{"formula": "Al3NiTi2", "sg": "P6_3/mmc, hexagonal", "case": "neutral Ti vacancy (VTi)", "xc": "DFT-r2SCAN", "ΔM_tot per vacancy [μB]": -2.26}
{"formula": "MgGe(BO3)2", "sg": "R-3", "case": "neutral O vacancy", "xc": "DFT-r2SCAN", "ΔM_tot per vacancy [μB]": 0.00}
{"formula": "Ta15Ba2O32", "sg": "R-3, rhombohedral", "case": "neutral O vacancy (VO)", "xc": "DFT-r2SCAN", "ΔM_tot per vacancy [μB]": 0.00}
{"formula": "Cd2MgTe3", "sg": "Cc, monoclinic", "case": "neutral Cd vacancy (VCd)", "xc": "r2SCAN+rVV10", "ΔM_tot per vacancy [μB]": 0.00}